Task: estimate the r²SCAN+U result for VY2O5 (C2/c, #15).
Answer: shear modulus 50 GPa and elastic modulus 127 GPa

Task: estimate the r²SCAN+SOC result for hole transport in SnMg4Ge (R-3m, #166) (remark: The undoped crystal's own electrons and holes change the coefficient by 10 μV/K or more up to 10¹⁹ per cm³ at 300 K, up to 10¹⁹ at 600 K and up to 10²⁰ at 900 K, and the second set's often at heavier doping and lower temperature too. Those values, of which some even have their sign reversed, hang on the gap, and on giving electrons and holes the same relaxation time. r2SCAN usually makes a gap too narrow. HSE06 gives these bands a gap of 0.13 eV).
Answer: Seebeck coefficient (1e+18 cm⁻³ doping, 900 K) -68 μV K⁻¹, Seebeck coefficient (1e+19 cm⁻³ doping, 900 K) -40 μV K⁻¹, Seebeck coefficient (1e+20 cm⁻³ doping, 900 K) 137 μV K⁻¹ and Seebeck coefficient (1e+21 cm⁻³ doping, 900 K) 96 μV K⁻¹

Q: What does HSE06+SOC give for electron transport in magnesium dinitrate (Pa-3, #205) (remark: The electrons are so heavy that they may hop rather than move in bands, which the calculation assumes)?
A: The Seebeck coefficient (1e+18 cm⁻³ doping, 600 K) is -879 μV K⁻¹, the Seebeck coefficient (1e+19 cm⁻³ doping, 600 K) is -680 μV K⁻¹, the Seebeck coefficient (1e+20 cm⁻³ doping, 600 K) is -482 μV K⁻¹ and the Seebeck coefficient (1e+21 cm⁻³ doping, 600 K) is -282 μV K⁻¹.

Q: What does r²SCAN with HSE06 band edges give for an oxygen vacancy in K2NiF4-type dibarium stannate (crystallographic site 4e at (0, 0, 0.16), synthesis conditions most favoring the defect) (remark: further charges may be stable)?
A: The formation energy (charge +2, Fermi level at VBM) is -4.03 eV, the formation energy (charge +1, Fermi level at VBM) is -1.46 eV and the formation energy (charge 0, Fermi level at VBM) is 1.33 eV.